First-principles data

BiCu₂O₂(PO₄) (space group #62)
functional: DFT (r2SCAN)
unit-cell volume: 477.6 Å³
number of atoms in the cell: 40

FeCoGaGe (space group #216)
functional: DFT (r2SCAN)
unit-cell volume: 190.9 Å³
number of atoms in the cell: 16
volume per atom: 11.93 Å³